{"formula": "C5H17N2NaO11P2", "sg": "P-1", "xc": "r²SCAN+rVV10", "ΔE_hull [meV/atom]": 133, "E_coh [eV atom⁻¹]": 4.35, "crystallographic density Dx [g cm⁻³]": 1.86}
{"formula": "Sr2MgSe3", "sg": "Pnma", "xc": "r²SCAN+rVV10", "ΔE_hull [meV/atom]": 55, "E_coh [eV atom⁻¹]": 4.33, "crystallographic density Dx [g cm⁻³]": 4.41}
{"formula": "SrGdCuTe2Se", "sg": "Cmcm", "xc": "r²SCAN+rVV10", "ΔE_hull [meV/atom]": 6, "E_coh [eV atom⁻¹]": 4.54, "crystallographic density Dx [g cm⁻³]": 6.47, "formation energy per atom including spin-orbit coupling [eV atom⁻¹]": -1.523}
{"formula": "InF2", "sg": "C2/m", "observed": "InF2 (phase not stated): density 6.01 g/cm³", "xc": "r2SCAN meta-GGA", "ΔE_hull [meV/atom]": 0.0, "E_coh [eV atom⁻¹]": 3.89, "crystallographic density Dx [g cm⁻³]": 5.71}
{"formula": "CuZnI3", "sg": "P-1", "xc": "r²SCAN+rVV10", "ΔE_hull [meV/atom]": 57, "E_coh [eV atom⁻¹]": 2.46, "crystallographic density Dx [g cm⁻³]": 5.14, "formation energy per atom including spin-orbit coupling [eV atom⁻¹]": -0.410}
{"formula": "Na6MgBr6Cl2", "sg": "Fm-3m", "xc": "r²SCAN+rVV10", "ΔE_hull [meV/atom]": 21, "E_coh [eV atom⁻¹]": 3.21, "crystallographic density Dx [g cm⁻³]": 3.09}
{"formula": "Pb3Ga2I8", "sg": "C2/m", "xc": "r²SCAN+rVV10", "ΔE_hull [meV/atom]": 86, "E_coh [eV atom⁻¹]": 2.62, "crystallographic density Dx [g cm⁻³]": 5.31, "formation energy per atom including spin-orbit coupling [eV atom⁻¹]": -0.483}
{"formula": "K4MnAs2S8", "sg": "P2/c", "xc": "r²SCAN+rVV10", "ΔE_hull [meV/atom]": 13, "E_coh [eV atom⁻¹]": 3.45, "crystallographic density Dx [g cm⁻³]": 2.61}
{"formula": "C11H11BrS3Si", "sg": "P-1", "xc": "r²SCAN+rVV10", "ΔE_hull [meV/atom]": 231, "E_coh [eV atom⁻¹]": 4.67, "crystallographic density Dx [g cm⁻³]": 1.76}
{"formula": "SrCeAg2Br8", "sg": "P-1", "xc": "r²SCAN+rVV10", "ΔE_hull [meV/atom]": 55, "E_coh [eV atom⁻¹]": 3.48, "crystallographic density Dx [g cm⁻³]": 4.71}
{"formula": "CsGd(CO3)2", "sg": "P-1", "xc": "r2SCAN meta-GGA", "ΔE_hull [meV/atom]": 0.0, "E_coh [eV atom⁻¹]": 5.99, "crystallographic density Dx [g cm⁻³]": 4.77}
{"formula": "Fr4Pb3Cl10", "sg": "I4/mmm", "xc": "r²SCAN+rVV10", "ΔE_hull [meV/atom]": 8, "crystallographic density Dx [g cm⁻³]": 4.92, "formation energy per atom including spin-orbit coupling [eV atom⁻¹]": -1.799}
{"formula": "Sr2CuZn", "sg": "R3m", "xc": "r²SCAN+rVV10", "ΔE_hull [meV/atom]": 0.0, "E_coh [eV atom⁻¹]": 2.55, "crystallographic density Dx [g cm⁻³]": 3.93}
{"formula": "Ca2BiZnO5", "sg": "Cmc21", "xc": "r2SCAN meta-GGA", "ΔE_hull [meV/atom]": 106, "E_coh [eV atom⁻¹]": 4.56, "crystallographic density Dx [g cm⁻³]": 5.82, "formation energy per atom including spin-orbit coupling [eV atom⁻¹]": -2.048}
{"formula": "Rb3GdF6", "sg": "C2", "xc": "r2SCAN meta-GGA", "ΔE_hull [meV/atom]": 30, "E_coh [eV atom⁻¹]": 4.66, "crystallographic density Dx [g cm⁻³]": 4.09}
{"formula": "Cs3Bi2Cl9 (cesium nonachlorodibismuthate)", "sg": "P-3m1", "observed": "Cs3Bi2Cl9 (Pnma): density 3.848 g/cm³ (298 K)", "xc": "r²SCAN+rVV10", "ΔE_hull [meV/atom]": 0.0, "E_coh [eV atom⁻¹]": 3.17, "crystallographic density Dx [g cm⁻³]": 4.08, "formation energy per atom including spin-orbit coupling [eV atom⁻¹]": -1.734}
{"formula": "Sn2VCl6", "sg": "P21/c", "xc": "r²SCAN+U+rVV10", "ΔE_hull [meV/atom]": 1, "crystallographic density Dx [g cm⁻³]": 3.54, "formation energy per atom including spin-orbit coupling [eV atom⁻¹]": -1.296}
{"formula": "Ag2PuI6", "sg": "R3", "xc": "r²SCAN+rVV10", "ΔE_hull [meV/atom]": 19, "E_coh [eV atom⁻¹]": 2.81, "crystallographic density Dx [g cm⁻³]": 6.28, "formation energy per atom including spin-orbit coupling [eV atom⁻¹]": -0.729}
{"formula": "K2Sn2Se5", "sg": "C2/c", "xc": "r²SCAN+rVV10", "ΔE_hull [meV/atom]": 0.0, "E_coh [eV atom⁻¹]": 3.34, "crystallographic density Dx [g cm⁻³]": 4.42, "formation energy per atom including spin-orbit coupling [eV atom⁻¹]": -0.862}
{"formula": "wesselsite (strontium copper tetrasilicate)", "xc": "r²SCAN+U", "ΔE_hull [meV/atom]": 0.0, "crystallographic density Dx [g cm⁻³]": 3.29}
{"formula": "CaAlSnH", "sg": "P3m1", "xc": "r2SCAN meta-GGA", "ΔE_hull [meV/atom]": 13, "E_coh [eV atom⁻¹]": 3.26, "crystallographic density Dx [g cm⁻³]": 3.75, "formation energy per atom including spin-orbit coupling [eV atom⁻¹]": -0.446}
{"formula": "Rb2Li2ZrO4", "sg": "C2/m", "xc": "r2SCAN meta-GGA", "ΔE_hull [meV/atom]": 18, "E_coh [eV atom⁻¹]": 4.83, "crystallographic density Dx [g cm⁻³]": 4.53}
{"formula": "Rb5AuO2", "sg": "Cmcm", "xc": "r²SCAN+rVV10", "ΔE_hull [meV/atom]": 56, "E_coh [eV atom⁻¹]": 2.56, "crystallographic density Dx [g cm⁻³]": 4.40, "formation energy per atom including spin-orbit coupling [eV atom⁻¹]": -0.835}
{"formula": "K3Ag2CeCl9", "sg": "P-3m1", "xc": "r²SCAN+rVV10", "ΔE_hull [meV/atom]": 64, "E_coh [eV atom⁻¹]": 3.52, "crystallographic density Dx [g cm⁻³]": 2.99}